DFT-r2SCAN gives orthorhombic SrNbO3 a plasma frequency of 4.71 eV, a rms Fermi velocity of 6.67 ×10⁵ m/s, a resistivity times mean free path of 14.9 ×10⁻¹⁶ Ω m², a lowest plasma frequency of 4.68 eV, a highest plasma frequency of 4.72 eV and a resistivity times mean free path along best axis of 14.7 ×10⁻¹⁶ Ω m². DFT-r2SCAN gives orthorhombic Ti3VZn2 [Cmmm] a plasma frequency of 1.84 eV, a rms Fermi velocity of 1.96 ×10⁵ m/s, a resistivity times mean free path of 30.9 ×10⁻¹⁶ Ω m², a lowest plasma frequency of 1.12 eV, a highest plasma frequency of 2.15 eV and a resistivity times mean free path along best axis of 23.3 ×10⁻¹⁶ Ω m². DFT-r2SCAN predicts that orthorhombic Mn2Pd5Ga [Pbam] has a plasma frequency of 4.45 eV, a rms Fermi velocity of 6.93 ×10⁵ m/s, a resistivity times mean free path of 18.6 ×10⁻¹⁶ Ω m², a lowest plasma frequency of 4.24 eV, a highest plasma frequency of 4.63 eV and a resistivity times mean free path along best axis of 18.1 ×10⁻¹⁶ Ω m². DFT-r2SCAN predicts that orthorhombic MgZrZnIn [Pmmm] has a plasma frequency of 4.34 eV, a rms Fermi velocity of 6.32 ×10⁵ m/s, a resistivity times mean free path of 17.8 ×10⁻¹⁶ Ω m², a lowest plasma frequency of 4.25 eV, a highest plasma frequency of 4.41 eV and a resistivity times mean free path along best axis of 16.6 ×10⁻¹⁶ Ω m².